DFT results

A complex of In-site Si and an In vacancy in bixbyite In2O3 was studied in HSE06 (remark: the host may rearrange around Si_In–v_In(+1)), where its metastable donor level (+1/0) above Ev equals 1.96 eV and its metastable donor level (+1/0) below Ec equals 0.64 eV.

Within HSEsol+SOC, a (100)-oriented surface of La3Ir in Pnma, no. 62 (7.3 Å thin film) (remark: doubtful: it includes the strain energy of another functional's geometry) is found to have a surface energy σ of 1.02 J/m^2.